With PW91, we obtain for CSi2O6 (space group No. 21) a cell volume V of 214.0 Å³, a number of formula units Z of 2 and a volume per atom of 11.89 Å³.

Calculations on AgSbF4 (space group No. 123) with HSE yield a unit cell volume (6 atoms) of 89.07 Å³.

With r²SCAN+D3(BJ)-ATM, we obtain for BCl3 (space group No. 176) a unit-cell volume of 206.7 Å³ and a number of formula units Z of 2.

With r²SCAN, we obtain for TiCu5As (space group P4/mmm) a cell volume of 97.66 Å³ and a number of formula units Z of 1.